r²SCAN+D4 gives SiBrCl (space group #11) a cell volume (6 atoms) of 182.5 Å³.
PET-MAD-S 1.6 (machine-learned potential) predicts that NbSi6C3Ge4 (space group #160) has a cell volume (hexagonal axes, 42 atoms) of 699.5 Å³ and a volume per atom of 16.65 Å³.
WC gives AgCu2Zn3 (space group #123) a cell volume of 79.50 Å³, a number of atoms in the cell of 6 and a volume per atom of 13.25 Å³.
DFT-LDA predicts that VCo3Ga2 (space group #123) has a cell volume (6 atoms) of 66.82 Å³ and a volume per atom of 11.14 Å³.
r2SCAN meta-GGA predicts that Ca2MgRh4As3 (space group P-4m2) has a cell volume (10 atoms) of 178.2 Å³.
HSE06 hybrid DFT gives Ag2CdGeSe4 (space group #82) a cell volume (Z = 2) of 427.8 Å³.
mBEEF gives NaAuS3 (space group C2/c) a cell volume (20 atoms) of 529.7 Å³ and a volume per atom of 26.48 Å³.
r2SCAN meta-GGA predicts that PdAu2Sn2Sb2 (space group C2/m) has a cell volume of 326.0 Å³ and a number of formula units Z of 2.
r²SCAN+rVV10 predicts that BiZnF6 (space group #83) has a cell volume (Z = 1) of 133.8 Å³ and a volume per atom of 16.73 Å³.
PET-MAD-S 1.6+D3(BJ) (machine-learned potential) gives AsH4Br (space group P4/nmm) a cell volume (Z = 2) of 172.0 Å³ and a volume per atom of 14.33 Å³.
PBE+D3(BJ) gives ZrSnS3Te (space group #156) a cell volume (12 atoms) of 289.2 Å³.
r²SCAN+rVV10 gives K2In2GeSe6 (space group #9) a cell volume of 1369 Å³ and a number of atoms in the cell of 44.
DFT (PBE) predicts that SnGeP2 (space group #122) has a cell volume (16 atoms) of 382.5 Å³.
r2SCAN meta-GGA predicts that TaNi15Zn4 (space group #123) has a cell volume (20 atoms) of 224.2 Å³ and a volume per atom of 11.21 Å³.
r²SCAN+SOC predicts that AuPd2Al4 (space group #65) has a cell volume (Z = 2) of 221.9 Å³ and a volume per atom of 15.85 Å³.
r²SCAN+rVV10 predicts that KLi2NbSe4 (space group #121) has a cell volume of 424.6 Å³ and a number of atoms in the cell of 16.
HSE06 hybrid DFT gives Zr8CoNi3 (space group #89) a cell volume of 218.7 Å³ and a number of atoms in the cell of 12.
DFT (PBEsol) predicts that Fe3Sn2 (space group R-3m) has a cell volume (hexagonal axes) of 463.2 Å³ and a number of formula units Z of 6.
BLYP gives corundum-type indium(III) oxide a cell volume (hexagonal axes) of 411.8 Å³ and a number of atoms in the cell of 30.
r²SCAN+rVV10 gives GeSiC2 (space group P-6m2) a cell volume of 60.05 Å³ and a number of formula units Z of 1.
DFT (PBE) gives LuNbNS (space group P63mc) a cell volume of 117.4 Å³, a number of atoms in the cell of 8 and a volume per atom of 14.68 Å³.
PET-MAD-S 1.6 (machine-learned potential) gives Ta3C2 (space group #164) a cell volume (Z = 1) of 63.94 Å³.
r2SCAN meta-GGA predicts that rhenium mononitride (ReN) (space group #221) has a cell volume (6 atoms) of 65.88 Å³.
SCAN+rVV10 gives YSbO3 (space group #160) a cell volume (hexagonal axes, Z = 3) of 261.5 Å³.
WC predicts that Ca3SeC3 (space group #187) has a cell volume (Z = 1) of 129.6 Å³ and a volume per atom of 18.51 Å³.
r2SCAN meta-GGA gives LiCoGa5 (space group #123) a cell volume (7 atoms) of 105.8 Å³.
DFT (PBE) gives TiWNi2Si4 (space group #10) a cell volume of 107.4 Å³, a number of formula units Z of 1 and a volume per atom of 13.43 Å³.
r2SCAN meta-GGA gives GdCo2Si2 (space group #139) a cell volume (10 atoms) of 146.4 Å³ and a volume per atom of 14.64 Å³.
r²SCAN+rVV10 predicts that Li6LuSb3 (space group #166) has a cell volume (hexagonal axes) of 573.9 Å³ and a number of formula units Z of 3.
r2SCAN meta-GGA predicts that Sc2O (space group #166) has a cell volume (hexagonal axes, 9 atoms) of 140.0 Å³.
r²SCAN+rVV10 gives In2GeS5 (space group #44) a cell volume (16 atoms) of 391.5 Å³.
r2SCAN meta-GGA gives ZrTi3Ru4 (space group #229) a cell volume of 242.9 Å³, a number of atoms in the cell of 16 and a volume per atom of 15.18 Å³.